* HfVSe2Te2 [P-6m2]: BEEF-vdW unit-cell volume 159.0 Å³, number of formula units Z 1
* zirconia (ZrO₂) [Pbca]: MACE-MPA-0 (machine-learned potential) unit-cell volume (Z = 8) 333.9 Å³
* Fe-Ir-Pd compound Fe₂IrPd [P4/mmm]: PET-OMat-S (machine-learned potential) volume of the unit cell 53.92 Å³, number of formula units Z 1
* Hf2NbWC3 [P-1]: PET-OMAD-S (machine-learned potential) cell volume V 178.6 Å³, number of formula units Z 2
* gallium monofluoride (GaF) [Imma]: DFT-LDA cell volume (8 atoms) 130.0 Å³, volume per atom 16.25 Å³
* CaSb [P63/mmc]: BEEF-vdW volume of the conventional unit cell (Z = 2) 133.8 Å³
* KInHf2Se6 [Amm2]: GGA-PBEsol cell volume V (Z = 2) 560.6 Å³, volume per atom 28.03 Å³
* SrBeO₂ (strontium beryllium oxide) [I-42d]: r2SCAN meta-GGA conventional cell volume 179.8 Å³, number of atoms in the cell 16
* Ba2 La3 Nb1 O15 Ti3 [P3c1]: r2SCAN meta-GGA unit-cell volume 636.0 Å³, number of formula units Z 2
* Li-Ga compound Li₅Ga [P-3m1]: GGA-PBE unit cell volume (6 atoms) 101.7 Å³, volume per atom 16.95 Å³
* Cd3 S2 Se1 [P6₃mc]: CHGNet 0.3.0 (machine-learned potential) unit cell volume 328.9 Å³, number of formula units Z 2, volume per atom 27.40 Å³
* ferroelectric sodium nitrite: DFT-LDA volume of the unit cell (Z = 2) 97.66 Å³
* ThAu2InAl [P4/nmm]: r2SCAN meta-GGA volume of the conventional unit cell 217.8 Å³, number of formula units Z 2
* GaAlTe₂ (gallium aluminum telluride) [P3m1]: PBE+D3 cell volume 500.8 Å³, number of formula units Z 4
* Ca-Pd-Bi compound Ca₂Pd₂Bi [Fdd2]: r2SCAN meta-GGA cell volume V (Z = 8) 956.4 Å³, volume per atom 23.91 Å³
* SrTiSi2O7 [C2]: r2SCAN meta-GGA unit cell volume 261.4 Å³, number of atoms in the cell 22, volume per atom 11.88 Å³